{"compound": "WMoMn2P4", "space_group": "P-6m2", "method": "r2SCAN", "modulus of rigidity (G) [GPa]": 117, "Young's modulus [GPa]": 278, "Poisson's coefficient ν": 0.19, "density ρ [g/cm^3]": 7.64, "bulk modulus [GPa]": 145, "universal anisotropy index (5G_V/G_R + K_V/K_R − 6)": 0.61}
{"compound": "orthorhombic Hf(SO4)2·4H2O", "space_group": "Fddd", "method": "r²SCAN+rVV10", "modulus of rigidity (G) [GPa]": 25.6, "Young's modulus [GPa]": 69.0, "Poisson's coefficient ν": 0.35, "density ρ [g/cm^3]": 3.63, "bulk modulus [GPa]": 64.2, "universal anisotropy index (5G_V/G_R + K_V/K_R − 6)": 4.3}
{"compound": "tetragonal BaSn", "space_group": "I4_1/amd", "method": "r2SCAN", "modulus of rigidity (G) [GPa]": 16.6, "Young's modulus [GPa]": 41.5, "Poisson's coefficient ν": 0.25, "density ρ [g/cm^3]": 5.28, "bulk modulus [GPa]": 27.9, "universal anisotropy index (5G_V/G_R + K_V/K_R − 6)": 0.51}
{"compound": "tetragonal Sc2NbPd9", "space_group": "P4/mmm", "method": "r2SCAN", "modulus of rigidity (G) [GPa]": 84.4, "Young's modulus [GPa]": 218, "Poisson's coefficient ν": 0.29, "density ρ [g/cm^3]": 10.2, "bulk modulus [GPa]": 176, "universal anisotropy index (5G_V/G_R + K_V/K_R − 6)": 0.32}
{"compound": "rhombohedral CuNbN2", "space_group": "R-3m", "method": "r2SCAN", "modulus of rigidity (G) [GPa]": 62, "Young's modulus [GPa]": 171}
{"compound": "Ca2Ag4InSn3", "space_group": "P-4m2", "method": "r2SCAN", "modulus of rigidity (G) [GPa]": 15.1, "Young's modulus [GPa]": 41.8, "Poisson's coefficient ν": 0.38, "density ρ [g/cm^3]": 6.77, "bulk modulus [GPa]": 55.8, "universal anisotropy index (5G_V/G_R + K_V/K_R − 6)": 0.84}
{"compound": "tetragonal Ti5Ru4In", "space_group": "P4/mmm", "method": "r2SCAN", "modulus of rigidity (G) [GPa]": 91.7, "Young's modulus [GPa]": 235, "Poisson's coefficient ν": 0.28, "density ρ [g/cm^3]": 8.23, "bulk modulus [GPa]": 174, "universal anisotropy index (5G_V/G_R + K_V/K_R − 6)": 0.62}
{"compound": "Y6InAs2Te3", "space_group": "C2/m", "method": "r²SCAN+rVV10", "modulus of rigidity (G) [GPa]": 40.3, "Young's modulus [GPa]": 101, "Poisson's coefficient ν": 0.25, "density ρ [g/cm^3]": 5.91, "bulk modulus [GPa]": 67.5, "universal anisotropy index (5G_V/G_R + K_V/K_R − 6)": 1.3}
{"compound": "tetragonal LaCu4", "space_group": "I-4m2", "method": "r2SCAN", "modulus of rigidity (G) [GPa]": 30.4, "Young's modulus [GPa]": 82.2, "Poisson's coefficient ν": 0.35, "density ρ [g/cm^3]": 7.88, "bulk modulus [GPa]": 94.3, "universal anisotropy index (5G_V/G_R + K_V/K_R − 6)": 0.10}
{"compound": "orthorhombic Nb2Ni2GeSi", "space_group": "Pmc2_1", "method": "r2SCAN", "modulus of rigidity (G) [GPa]": 90.9, "Young's modulus [GPa]": 239, "Poisson's coefficient ν": 0.31, "density ρ [g/cm^3]": 8.12, "bulk modulus [GPa]": 212, "universal anisotropy index (5G_V/G_R + K_V/K_R − 6)": 0.34}
{"compound": "NiVO4", "space_group": "C2/m", "method": "r²SCAN+U", "modulus of rigidity (G) [GPa]": 55.9, "Young's modulus [GPa]": 147, "Poisson's coefficient ν": 0.31, "density ρ [g/cm^3]": 4.32, "bulk modulus [GPa]": 118, "universal anisotropy index (5G_V/G_R + K_V/K_R − 6)": 0.89}
{"compound": "tetragonal Ca3Pd2Ag", "space_group": "P4/mmm", "method": "r2SCAN", "modulus of rigidity (G) [GPa]": 24.4, "Young's modulus [GPa]": 63.4, "Poisson's coefficient ν": 0.30, "density ρ [g/cm^3]": 5.38, "bulk modulus [GPa]": 52.7, "universal anisotropy index (5G_V/G_R + K_V/K_R − 6)": 0.01}